| crystal | functional | ε(0) |
|---|---|---|
| stillwellite-type barium borophosphate | r2SCAN meta-GGA | 7.8 |